First-principles data

Within PET-OMat-S (machine-learned potential), HgMg2Te3 (P3m1) is found to have a unit cell volume of 211.8 Å³ and a number of atoms in the cell of 6.
Within r2SCAN, cubic BaCaOsH₆ (F-43m, No. 216) is found to have a conventional cell volume of 456.1 Å³ and a number of atoms in the cell of 36.